DFT results

trigonal SbS (P-3m1) / rVV10 / unit cell volume (Z = 6): 317.4 Å³ / volume per atom: 26.45 Å³
RbNaTiO3 (C2/c) / r2SCAN+rVV10 / cell volume V (Z = 4): 351.4 Å³